- PRbSn (P6_3mc): r2SCAN+rVV10 electron effective mass in the ab plane 0.17 mₑ, c-axis electron effective mass 0.25 mₑ
- CuNa4O3 (Cc): r2SCAN+U magnetic polarization J 0.10 T